First-principles data

formula & symmetry & case & functional & remark & result \\
\hline
Ca3Ir2Ge4 & C2/m & - & r²SCAN & - & mean net atomic charge of Ca from Bader analysis 1.38 e; mean net atomic charge of Ir from Bader analysis -1.20 e; mean net atomic charge of Ge from Bader analysis -0.44 e \\
K$_{2}$Ce(NO$_{3}$)$_{6}$ & P2$_{1}$/c, monoclinic & - & r²SCAN & - & 2p orbital population per N atom (occupied states) 1.8; nitrogen 2p band centre (filled states only, valence band top at zero) -7.32 eV; 2p orbital population per O atom (occupied states) 4.4; oxygen 2p band centre (filled states only, valence band top at zero) -2.75 eV \\
Ra$_{2}$CaPoO$_{6}$ & Fm-3m, cubic & - & r²SCAN & - & electron density-of-states effective mass 0.46 m_e; effective density of states in the conduction band at 300 K 7.7e+18 per cm³; CB1–CB2 separation 3.71 eV; m$_{h}$ 2.6 m_e; hole density-of-states effective mass 10 m_e; effective density of states at the valence band edge at 300 K 8.2e+20 per cm³ \\
C$_{3}$H$_{4}$BN$_{2}$Cl$_{3}$ & P-1, triclinic & missing H atom, Wyckoff position 2i (0.45, 0.73, 0.86), chemical potentials set by the decomposition products & r2SCAN+rVV10 with HSE06 band edges & further charges may be stable & defect formation energy of the +1 charge state for E$_{F}$ at the valence band edge 0.18 eV; defect formation energy of the 0 charge state for E$_{F}$ at the valence band edge 2.22 eV; defect formation energy of the -1 charge state for E$_{F}$ at the valence band edge 4.91 eV \\
melt-quenched amorphous Se$_{39}$S$_{35}$Ge$_{26}$ & - & - & r2SCAN with HSE06's shift & a learned potential made the glass & index of refraction (n) for 1550 nm light 2.253 \\
MnCoNi$_{14}$ & Amm2, orthorhombic & - & r2SCAN + SOC & - & spin magnetisation 1.08 T \\
chalcopyrite CGSe & - & calculated at 300 K & r²SCAN & - & heat-carrier mean free path (median) 280 nm; median phonon group velocity (heat-carrying modes) 2.5 km/s; median lifetime of the phonons responsible for heat conduction 120 ps \\
Ba$_{2}$(BO$_{3}$)Br & P-3m1, trigonal & missing Ba atom, 2d (1/3, 2/3, z) with z = 0.07, growth limit where the defect's ΔH$_{f}$ is lowest & r2SCAN with HSE06 band edges & further charges may be stable & defect formation energy of the -1 charge state for E$_{F}$ at the valence band edge 3.17 eV; defect formation energy of the -2 charge state for E$_{F}$ at the valence band edge 4.66 eV \\
AlMoO$_{4}$ & Cmmm, orthorhombic & start: r²SCAN & spin-polarised G0W0@r2SCAN (with r2SCAN+U's spin-orbit coupling added) & - & spin–orbit-corrected G₀W₀(r²SCAN) bandgap 1.41 eV; splitting between majority- and minority-spin CBMs in r²SCAN-based G0W0 with spin-orbit interaction 0.00 eV; r2SCAN+G0W0+SOC separation between the conduction band edge and the lowest unoccupied d state 0.00 eV \\
niobium(IV) oxide (NbO$_{2}$) & P2$_{1}$/c, monoclinic & free carriers (electrons) & HSE06 + SOC & - & 300 K Seebeck coefficient when doped to 1e+18 carriers per cubic centimeter -536 μV K⁻¹; 300 K Seebeck coefficient when doped to 1e+19 carriers per cubic centimeter -342 μV K⁻¹; 300 K Seebeck coefficient when doped to 1e+20 carriers per cubic centimeter -165 μV K⁻¹; 300 K Seebeck coefficient when doped to 1e+21 carriers per cubic centimeter -56 μV K⁻¹ \\
a-Ta$_{0.8}$Ni$_{0.2}$ & - & - & r²SCAN & a learned potential made the glass; some cells are partly ordered & harmonic c$_{V}$ at 500 K 0.157 J g⁻¹ K⁻¹; harmonic c$_{V}$ at 600 K 0.158 J g⁻¹ K⁻¹ \\
HfRu (110)/Sc$_{2}$Se$_{3}$ (001) interface & - & - & r2SCAN+rVV10 with HSE06 band edges & this method failed a lab check: a barrier's change between two metals on one substrate & Φ$_{Bn}$ 0.21 eV; Φ$_{Bp}$ 1.04 eV \\